DFT results

C6H6Au2N4Sn in C2/c; r²SCAN+rVV10; CBM effective mass 0.61 mₑ
NbCoNi6 in C2/m; r²SCAN with spin–orbit coupling; spin-only magnetisation 0.50 T